{"formula": "SnLi8O6", "sg": "P63cm", "xc": "MACE-MPA-0+D3(BJ) (machine-learned potential)", "volume of the conventional unit cell [Å³]": 298.3, "number of formula units Z": 2}
{"formula": "NbWS2Se2", "sg": "R3m", "xc": "rVV10", "unit cell volume (hexagonal axes) [Å³]": 370.5, "number of formula units Z": 3}
{"formula": "TaHoCa2O6", "sg": "P21/c", "xc": "r²SCAN", "volume of the unit cell (20 atoms) [Å³]": 259.6}
{"formula": "TaLiO3", "sg": "Cmcm", "xc": "WC", "unit cell volume (20 atoms) [Å³]": 280.5}
{"formula": "CaNa4CS", "sg": "P-6m2", "xc": "GGA-PBEsol", "unit cell volume [Å³]": 150.5, "number of formula units Z": 1}
{"formula": "RuWSi", "sg": "F-43m", "xc": "r²SCAN", "unit cell volume (Z = 4) [Å³]": 194.3, "volume per atom [Å³]": 16.20}
{"formula": "Al4Pt3Co", "sg": "Im-3m", "xc": "EAM (force field)", "volume of the conventional unit cell (Z = 2) [Å³]": 232.4, "volume per atom [Å³]": 14.52}
{"formula": "Cd2Co2N", "sg": "Cmmm", "xc": "PET-OMat-S (machine-learned potential)", "remark": "not the ground state", "unit-cell volume (Z = 2) [Å³]": 139.1}
{"formula": "Mo2Ti", "sg": "Cmcm", "xc": "EAM (force field)", "cell volume V [Å³]": 193.4, "number of formula units Z": 4, "volume per atom [Å³]": 16.11}
{"formula": "IrLaPoO6", "sg": "P312", "xc": "optB88-vdW", "conventional cell volume [Å³]": 135.2, "number of formula units Z": 1}
{"formula": "AlPd12Cr3", "sg": "P4/mmm", "xc": "r²SCAN", "unit cell volume (Z = 1) [Å³]": 234.9}
{"formula": "perovskite FeTiO3", "sg": "Pnma", "xc": "GGA-PBEsol", "remark": "not the ground state", "conventional cell volume (20 atoms) [Å³]": 196.3}
{"formula": "NiCo2RuSi8", "sg": "Cm", "xc": "GGA-PBEsol", "unit-cell volume [Å³]": 317.6, "number of atoms in the cell": 24}
{"formula": "PtIr5", "sg": "Cmmm", "xc": "GGA-PBEsol", "volume of the conventional unit cell (Z = 2) [Å³]": 170.5}
{"formula": "Mg3Ga4O9", "sg": "C2/m", "xc": "r²SCAN", "unit cell volume (64 atoms) [Å³]": 650.9, "volume per atom [Å³]": 10.17}
{"formula": "Ga3InZn2O8", "sg": "R-3m", "xc": "GGA-PBEsol", "cell volume V (hexagonal axes, 42 atoms) [Å³]": 459.2, "volume per atom [Å³]": 10.93}
{"formula": "Al3Ga2NP4", "sg": "Cm", "xc": "SevenNet-0 (machine-learned potential)", "unit cell volume [Å³]": 370.7, "number of atoms in the cell": 20}
{"formula": "PbInRh3S2", "sg": "R-3m", "xc": "r²SCAN", "unit cell volume (hexagonal axes, 21 atoms) [Å³]": 386.0}
{"formula": "Ni3SrO4", "sg": "Cmmm", "xc": "MACE-MPA-0 (machine-learned potential)", "cell volume [Å³]": 232.9, "number of atoms in the cell": 16, "volume per atom [Å³]": 14.55}
{"formula": "GaCu3La5Si4BrF", "sg": "R-3m", "xc": "r²SCAN+rVV10", "unit cell volume (hexagonal axes) [Å³]": 2007, "number of formula units Z": 6}
{"formula": "SiGe", "sg": "P-3m1", "xc": "BLYP", "volume of the conventional unit cell (4 atoms) [Å³]": 93.89, "volume per atom [Å³]": 23.47}
{"formula": "TaTi2ZrGe2", "sg": "P4mm", "xc": "optPBE-vdW", "unit cell volume (Z = 1) [Å³]": 104.1, "volume per atom [Å³]": 17.35}
{"formula": "InCdAgS3", "sg": "Cc", "xc": "HSE06+D3", "unit cell volume (Z = 4) [Å³]": 577.4}
{"formula": "Al2AgPd6", "sg": "Fmmm", "xc": "GGA-PBEsol", "volume of the unit cell [Å³]": 522.4, "number of formula units Z": 4, "volume per atom [Å³]": 14.51}
{"formula": "NiPdGe2", "sg": "Pmn21", "xc": "PET-MAD-S 1.6 (machine-learned potential)", "volume of the conventional unit cell (8 atoms) [Å³]": 118.5}
{"formula": "VNbS4", "sg": "Cmmm", "xc": "PET-OMat-S (machine-learned potential)", "volume of the unit cell [Å³]": 231.9, "number of atoms in the cell": 12}
{"formula": "PtGeTe", "sg": "Pca21", "xc": "r²SCAN", "cell volume (Z = 4) [Å³]": 250.3}
{"formula": "BaPt2Cu2", "sg": "I4/mmm", "xc": "r²SCAN", "cell volume V (Z = 2) [Å³]": 198.2}
{"formula": "AlGaNa2O4", "sg": "I-4", "xc": "GGA-PBEsol", "unit cell volume [Å³]": 201.7, "number of formula units Z": 2}
{"formula": "fluorite-type RhH2", "xc": "r²SCAN+rVV10", "cell volume [Å³]": 80.40, "number of atoms in the cell": 12}
{"formula": "Ga5In3Te2Se2S4", "sg": "P3m1", "xc": "PET-OMAD-S+D3(BJ) (machine-learned potential)", "cell volume V [Å³]": 386.6, "number of atoms in the cell": 16}
{"formula": "SnAuBa", "sg": "Imm2", "xc": "r²SCAN", "unit cell volume [Å³]": 352.6, "number of atoms in the cell": 12, "volume per atom [Å³]": 29.38}